Cr3Zr/a-SiO2 interface
functional: r2SCAN meta-GGA
remark: a learned potential made the glass
effective work function: 3.749 eV
work function of the parted electrode: 3.377 eV